Formula & Space group & Case & Functional & Remark & Energy relative to the parallel start [meV per Co atom] \\
\hline
Co2Pt & C2/m & spins up-down-up-down & r2SCAN meta-GGA & doubtful & 453.0 \\